DFT results

Rb2Si4O9 [#176] was studied in DFT (r2SCAN), where its electron Fröhlich coupling constant α equals 2.19, its electron Fröhlich polaron binding energy E_pol equals 157.5 meV, its electron large-polaron effective mass equals 0.672 m_0, its high-frequency relative permittivity used in polaron modelling equals 2.69 and its static dielectric constant ε0 in the Fröhlich polaron model equals 6.6.